Calculations on rhombohedral MoPo3O9 in R-3, rhombohedral with r²SCAN+rVV10 yield an ε(0) of 62.
With PBEsol, we obtain for tetragonal GeTiO4 in P-42_1m, tetragonal (same cell size and shape as GeSiO4) an ε(0) of 76.
Calculations on monoclinic KClO3 in P21/m with HSE06 yield an ε(0) of 5. In experiments on it, the static permittivity is 5.1 (298 K, at 2 MHz).
Calculations on tetragonal ordered Sn0.5Ge0.5O2 in I4_1md, tetragonal with PBEsol (remark: doubtful) yield an ε(0) of 16.
Calculations on rhombohedral LaY2AlO6 in R3, rhombohedral with PBEsol yield an ε(0) of 20.
With PBEsol, we obtain for hexagonal PbCaO2 in P-6m2, hexagonal an ε(0) of 35.
With r²SCAN+rVV10, we obtain for cubic Ga4SiS4 in Pa-3, cubic an ε(0) of 11.
With PBEsol, we obtain for hexagonal ordered MgCl1.5Br0.5 in P-6m2, hexagonal an ε(0) of 8.
With r²SCAN+rVV10, we obtain for Be2Os(CN)6 in P1 an ε(0) of 6.
Calculations on orthorhombic Li6MgBr6Cl2 in Imm2, orthorhombic with r2SCAN yield an ε(0) of 14.
With r²SCAN+rVV10, we obtain for hexagonal Ba(OH)Cl in P6_3mc, hexagonal an ε(0) of 7.
With PBEsol, we obtain for tetragonal ordered Zr0.75Ti0.25O2 in I-42m, tetragonal an ε(0) of 43.
Calculations on layered hexagonal AlN in P6_3/mmc, hexagonal (biaxially strained by -1.5% in the (10-10) plane) with r2SCAN yield an ε(0) of 14. Measurements on unstrained AlN (P63mc) find a static permittivity of 8.8 (at 10 GHz).
Calculations on cubic ordered Ba0.25Sr0.75F2 in Pm-3m, cubic with PBEsol yield an ε(0) of 8.
Calculations on rhombohedral Na3(SeO3)F in R3m, rhombohedral with r2SCAN yield an ε(0) of 6.
With PBEsol, we obtain for tetragonal ordered Ga0.25Al0.75N in P-4m2, tetragonal (20 GPa) an ε(0) of 8.